{"compound": "ZnLaAsN", "space_group": "P63mc, hexagonal", "method": "r2SCAN", "mean interband ε2 from 800 to 2500 nm": 15}
{"compound": "CuBa2LiP2", "space_group": "P-6m2, hexagonal", "method": "HSE06", "volume [Å³ per atom]": 24.2}
{"compound": "In7Pt4Ca3", "space_group": "C2/m, monoclinic", "method": "r2SCAN", "interband ε2 (3 eV)": 8.1, "interband ε2 (5 eV)": 5.4}
{"compound": "Rh19Sr5P12", "space_group": "P-62m, hexagonal", "method": "r2SCAN", "mean Bader basin volume (Sr) [Å³]": 15.5, "mean Bader basin volume (Rh) [Å³]": 16.1, "mean Bader basin volume (P) [Å³]": 14.5}